Ag1 Ga1 Te4 Zn2 (space group No. 121) by r2SCAN meta-GGA → electronic dielectric permittivity ε$_{el}$ (r2SCAN meta-GGA) 8.80
Ag1 Li5 S3 (space group No. 44) by r2SCAN meta-GGA → electronic dielectric permittivity ε$_{el}$ (r2SCAN meta-GGA) 4.28
Al1 H4 Li1 (space group No. 152) by r2SCAN meta-GGA → electronic dielectric permittivity ε$_{el}$ (r2SCAN meta-GGA) 2.52
LiAlI4 (space group I-4) by r2SCAN meta-GGA → electronic dielectric permittivity ε$_{el}$ (r2SCAN meta-GGA) 3.45
Ag2PdCl4 (space group C2/m) by r2SCAN meta-GGA → electronic dielectric permittivity ε$_{el}$ (r2SCAN meta-GGA) 4.16
beta-MgCl$_2$ (space group No. 164) by r2SCAN meta-GGA → electronic dielectric permittivity ε$_{el}$ (r2SCAN meta-GGA) 2.79
LiAgF6 (space group R-3) by r2SCAN meta-GGA → electronic dielectric permittivity ε$_{el}$ (r2SCAN meta-GGA) 3.56
Hf1 N2 Zn1 (space group No. 156) by r2SCAN meta-GGA → electronic dielectric permittivity ε$_{el}$ (r2SCAN meta-GGA) 7.47
Lu2YO3F3 (space group P-3m1) by r2SCAN meta-GGA → electronic dielectric permittivity ε$_{el}$ (r2SCAN meta-GGA) 3.28
As2 Li1 Na1 Se4 (space group No. 7) by r2SCAN meta-GGA → electronic dielectric permittivity ε$_{el}$ (r2SCAN meta-GGA) 8.09
Cs2HgO2 (space group I4/mmm) by r2SCAN meta-GGA → electronic dielectric permittivity ε$_{el}$ (r2SCAN meta-GGA) 3.18
Ag2 Cl1 Ga1 S2 (space group No. 36) by r2SCAN meta-GGA → electronic dielectric permittivity ε$_{el}$ (r2SCAN meta-GGA) 5.43